DFT results

compound & space group & system & method & remark & result \\
\hline
zinc-blende boron nitride & - & interstitial Al ($\mathrm{Al_{i}}$) diffusion, 1+ charge state & CCSD(T) embedded in RPA+ & At the highest saddle the closed shell isn't the lowest electronic state; A doubles amplitude reaches 0.18, so one determinant may be a poor start; this method missed its lab check & 3D migration barrier 4.16 eV \\
diamond-cubic carbon & - & interstitial Sb ($\mathrm{Sb_{i}}$) diffusion, neutral charge state, unpaired electrons: 1 & HSE06 hybrid DFT & r2SCAN's value in the smaller cell, where this and the later corrections are taken, differs from the larger cell's by 0.35 eV & 3D migration barrier 5.84 eV \\
anatase titanium dioxide & - & interstitial Ar ($\mathrm{Ar_{i}}$) diffusion, neutral charge state & CCSD(T) embedded in RPA+ & this method missed its lab check & 3D migration barrier 0.58 eV \\
4H-silicon carbide & - & vacancy-mediated N diffusion on the C sublattice, 1- charge state & RPA+ on HSE06's orbitals & this method missed its lab check & migration energy barrier E$_m$ within the (0 0 1) plane 3.86 eV \\
zinc-blende gallium arsenide & - & vacancy-mediated B diffusion on the Ga sublattice, 3- charge state & RPA+ on r2SCAN's orbitals & this method missed its lab check & 3D migration barrier 2.95 eV \\
ordered zinc-blende In$_{0.5}$Ga$_{0.5}$As & P$\bar{4}$m2 & interstitial Mo ($\mathrm{Mo_{i}}$) diffusion, 2+ charge state, unpaired electrons: 2 & HSE06 hybrid DFT & The search reached its limit of time before it had tried every likely hop, so a lower path is likelier than usual; If the spin changes on the way, to 4 unpaired electrons, the barrier in r2SCAN could be as low as 0.62 eV; If the spin changes on the way, to 4 unpaired electrons, the barrier in HSE06 could be as low as 0.62 eV & 2D migration barrier in the (0 0 1) plane 0.91 eV \\
diamond-cubic silicon & - & interstitial Ca ($\mathrm{Ca_{i}}$) diffusion, 2+ charge state & CCSD(T) embedded in RPA+ & - & 3D migration barrier 1.69 eV \\
LiTa$_3$O$_8$ & C2/c & migration of the Li vacancy, ion charge: 1, path: the easiest & r2SCAN on a learned potential's paths & - & migration energy barrier 1.14 eV \\
tetragonal zirconia & P4$_2$/nmc & vacancy-mediated Y diffusion on the Zr sublattice, 5- charge state & r2SCAN meta-GGA & r2SCAN's barrier changed by -0.88 eV from the smaller supercell to the larger, so it may not be converged in the cell's size; The guest and the vacancy have formal charges of one sign, so they may repel, and be kept together only by the definition; With this defect the whole of the smaller supercell can distort from the tetragonal structure, and fall in r2SCAN by 0.9 eV; The lowest form's or the saddle's largest moves, in the smaller cell and then in HSE06, add up to over 0.8 Å, so HSE06's value is less sure & 2D migration barrier in the (0 0 1) plane 3.20 eV; highest saddle-point energy for solute jumps 3.20 eV \\
ZrTi3N4 & Pm-3m & N migration by the vacancy mechanism, path: the easiest & r2SCAN on a learned potential's paths & - & migration energy barrier 2.68 eV \\
zinc-blende aluminum arsenide & - & interstitial Sn ($\mathrm{Sn_{i}}$) diffusion, neutral charge state & r2SCAN meta-GGA & - & 3D migration barrier 0.82 eV \\
hexagonal lanthanum oxide & - & interstitial C ($\mathrm{C_{i}}$) diffusion, 4+ charge state & CCSD(T) embedded in RPA+ & The lowest form's or the saddle's largest moves, in the smaller cell and then in HSE06, add up to over 0.8 Å, so HSE06's value is less sure; In earlier runs, with structures that HSE06 relaxed itself, its barrier was 1.57 eV, so r2SCAN's may not suit this or the later methods; this method missed its lab check & migration energy barrier E$_m$ within the (0 0 1) plane 1.47 eV \\
HfSiO4 & - & Ag migration by the interstitial mechanism, zircon-type, charge +1 & RPA+ on HSE06's orbitals & this method missed its lab check & ΔE$_m$ ([0 0 1] direction) 0.03 eV \\
MgGe2O5 & P-1 & Mg migration by the vacancy mechanism, charge: 2, path: the easiest & HSE06 on a learned potential's paths & - & migration energy barrier 2.51 eV \\
ZnTe & - & B migration by the interstitial mechanism, zinc-blende, charge +1 & RPA+ on r2SCAN's orbitals & this method missed its lab check & 3D migration barrier 0.70 eV \\
SiGe & - & La migration by the interstitial mechanism, ordered zinc-blende, charge +3 & HSE06 hybrid DFT & In r2SCAN, at the highest saddle, a mostly empty level lies below the host's valence edge, so the defect may not quite hold this charge there; At the highest saddle the closed shell isn't the lowest electronic state & 3D migration barrier 1.39 eV \\